DFT results

At the r2SCAN meta-GGA level, monoclinic Al3InSTe5 in Cm, No. 8 (remark: doubtful: it includes the strain energy of another functional's geometry) shows a formation energy of -0.57 eV atom⁻¹.

At the N12 level, MgHf2Ni4Al in P-3m1 (remark: doubtful: it includes the strain energy of another functional's geometry) shows a formation energy of -0.46 eV atom⁻¹.

At the r2SCAN meta-GGA level, tetragonal Cu3AsTe4 in I-42m, No. 121 shows a formation energy of -0.07 eV atom⁻¹.

At the OFR2 level, Co in Fm-3m shows a formation energy of 0.01 eV atom⁻¹. In experiments on it, the formation enthalpy is 0.11 kcal/mol (β, fcc, 298 K, relative to α hexagonal Co).

At the WC level, Mg3BN3 in P4/mmm (started as P4/mmm) shows a formation energy of -1.05 eV atom⁻¹.

According to mBEEF, tetragonal Cu2SiP2 in I-42d, No. 122 (remark: doubtful: it includes the strain energy of another functional's geometry) has a formation energy of -0.11 eV atom⁻¹.

According to r²SCAN+rVV10, monoclinic HfIn2S3 in P2_1/m, No. 11 has a formation energy of -1.11 eV atom⁻¹.

At the PET-MAD-S 1.6 (machine-learned potential) level, orthorhombic Ba3SiI2 in Immm, No. 71 shows a formation energy of -1.42 eV atom⁻¹.